Computed values

When the (112̄0) 2H-AgCoO₂ surface (thickness t = 4.3 Å) is calculated with HSEsol, the computed bandgap energy is 1.40 eV.

We ran DFT (r2SCAN) on TaMo₄Sb₂ [I4/mmm, tetragonal] (treated as non-magnetic) and found that its computed bandgap energy is 0.00 eV.

We ran DFT (PBEsol) on rhombohedral Sb [R-3m] (-1% uniaxial strain along [1-100]) and found that its computed bandgap energy is 0.00 eV. Experimentally, unstrained Sb (amorphous) has a band gap of 0.1 eV.

When B2 ZrCo is calculated with DFT (r2SCAN), the computed bandgap energy is 0.00 eV.

When InAl₂N₃ [P3m1, trigonal] (-1.5% equibiaxial strain in (0001)) is calculated with hybrid DFT (HSE06), the computed bandgap energy is 2.27 eV.

We ran DFT-LDA on TbSnAs [P6̄m2, hexagonal] and found that its computed bandgap energy is 0.00 eV.

When Hf₄Ir₇Co [C2/m, monoclinic] is calculated with RPBE, the computed bandgap energy is 0.00 eV.

We ran DFT (PBE) on PbCdTe2 [C2/m] and found that its computed bandgap energy is 0.00 eV.